DFT results

formula & space group & theory & result & observed \\
\hline
Al$_3$BC$_3$ & P6$_3$/mmc & HSE06+D3 & theoretical smallest direct gap 3.24 eV; density ρ 2.74 g/cm^3; decomposition energy (negative if stable) 24 meV/atom & Al3BC3 (phase not stated): density = 2.58 g/cm³ (ceramic) \\
BaCa$_2$GeBr$_8$ & P2/m & HSE06 & theoretical smallest direct gap 3.99 eV; theoretical E$_g$ (with SOC) 3.95 eV & - \\